Q: What does DFT-HSE06 give for triclinic BaZn$_3$(NH$_2$)$_3$F$_5$ (P1)?
A: The conventional cell volume is 250.9 Å³ and the number of formula units Z is 1.